Calculated properties

Cu2 Mg1 Sn1 Te4 [I-42m, No. 121] by r2SCAN + spin-orbit coupling (remark: The undoped crystal's own electrons and holes change the coefficient by 10 μV/K or more up to 10¹⁹ per cm³ at 600 K and up to 10²⁰ at 900 K, and the second set's often at heavier doping and lower temperature too. Those values, of which some even have their sign reversed, hang on the gap, and on giving electrons and holes the same relaxation time. r2SCAN usually makes a gap too narrow. HSE06 gives these bands a gap of 0.75 eV) → S_undoped(300 K) with DOS scattering -344 μV K⁻¹, S_undoped(600 K) with DOS scattering -150 μV K⁻¹, S_undoped(900 K) with DOS scattering -77 μV K⁻¹
Am1 Cl6 Fr2 Na1 [Fm-3m, No. 225] by r2SCAN+rVV10 → principal component of the electric field gradient at the chlorine site 3.15 ×10²¹ V/m², (Vxx − Vyy)/Vzz at the Cl site 0.17, magnitude of CQ(Cl) 6.21 MHz, max. NQR freq. (Cl) 3.12 MHz
hafnon (HfSiO4), F dopant on an O site adjacent to Si on the Hf site (FO–SiHf) by PBE0 → double donor level (2+/+) above Ev 0.78 eV, donor level (+/0) above Ev 5.01 eV, acceptor level (0/-) above Ev 5.48 eV
Mn1 Te4 Zn3 [P-43m, No. 215], 300 K by r2SCAN+rVV10 → median mean free path of heat carriers 260 nm, κ-weighted median phonon speed 1.9 km/s, median relaxation time of heat-carrying phonons 140 ps